Calculated properties

triclinic VOF3 in P1, No. 1 by r2SCAN+rVV10 → energy above hull (E_hull) 16 meV atom⁻¹, atomisation energy per atom 4.96 eV/atom, mass per unit volume 3.41 g/cm³ [experimental value: VOF3 (phase not stated): density = 2.459 g/cm³ (293 K, pycnometry)]